compound	space group	method	Debye temperature (elastic) [K]
C2 Hf1 Ta2	No. 71	HSEsol	469.9
Ga1 In3 P3 Sb1	No. 25	GGA-PBEsol	274.6